The (110) surface of Ca2NiN2 (I4/mmm) (ending in Ca2NiN2 over Ca2NiN2) was studied in r²SCAN, where its local magnetic moment of the topmost Ni atoms equals 1.11 μ_B.

Within r²SCAN, the (1 1 0) surface plane of Sr8Mn2FeN8 (C2/m) (Sr termination above N) is found to have a local magnetic moment of the topmost Mn atoms of 0.30 μ_B and a local magnetic moment of the topmost Fe atoms of 2.41 μ_B.

Within r²SCAN, the (1 0 1) surface plane of L10 MnIr (MnIr termination above MnIr) is found to have a local magnetic moment of the topmost Mn atoms of 3.88 μ_B.

Within r2SCAN+U, the (10-10) surface plane of YCrTeO6 (P-31c) (Cr (out of CrTe) termination above a half-occupied layer of O, a half-occupied layer of O, Te (out of CrTe) and Y2O4) is found to have a local magnetic moment of the topmost Cr atoms of 2.30 μ_B.